{"formula": "Mo₄CP", "sg": "I422, #97", "xc": "mBEEF", "remark": "doubtful: it includes the strain energy of another functional's geometry", "formation energy referenced to the I4/mcm phases of Mo₂P and Mo₂C [meV per atom]": 114.8}